Computed values

[SevenNet-0+D3(BJ) (machine-learned potential)] Hf2H4Se3S (Cm) (remark: doubtful: it relaxed to a cell whose proportions differ from the given one's by over 8%): volume per atom = 17.3 Å³/atom
[r2SCAN+rVV10 shifted to the HSE06 gap] RaGdAgSe3 (Cmcm): calculated absorption onset energy minus bandgap = 0.50 eV, direct optical absorption onset E_onset at 10 μm⁻¹ = 3.23 eV, direct optical absorption coefficient α at λ = 589 nm = 0.00 per μm, photovoltaic efficiency limit of a 0.5 μm film from direct optical transitions = 8.0 %